Computed values

We ran r²SCAN shifted to the HSE06 gap on Sr4Cu2O7 (P21/c, no. 14) and found that its calculated absorption edge offset above Eg is 0.14 eV, its direct absorption onset at α = 10 μm⁻¹ is 2.37 eV, its 589 nm absorption coefficient due to k-conserving transitions is 0.00 per μm and its limiting efficiency of a 0.5-micrometre-thick solar cell based on the direct absorption spectrum is 15.0 %. We ran r²SCAN+rVV10 shifted to the HSE06 gap on Rb2OsCl6 (I4/mmm) and found that its calculated absorption edge offset above Eg is 1.29 eV, its direct absorption onset at α = 10 μm⁻¹ is 2.85 eV, its 589 nm absorption coefficient due to k-conserving transitions is 0.35 per μm and its limiting efficiency of a 0.5-micrometre-thick solar cell based on the direct absorption spectrum is 4.9 %.